Be3Hg5S7Se (space group P3m1) was studied in DFT (r2SCAN), where its conventional cell volume equals 348.3 Å³ and its number of atoms in the cell equals 16.
Within HSE06+D3(BJ), Sc2GeSe4 (space group R-3m) is found to have a conventional cell volume (hexagonal axes) of 503.5 Å³ and a number of formula units Z of 3.
Within DFT (PBE), vanadium disilicide (VSi2) (space group Cmcm) is found to have a conventional cell volume (12 atoms) of 157.9 Å³.
tantalum(II) oxide (TaO) (space group P4/nmm) was studied in optPBE-vdW, where its conventional cell volume equals 47.07 Å³ and its number of atoms in the cell equals 4.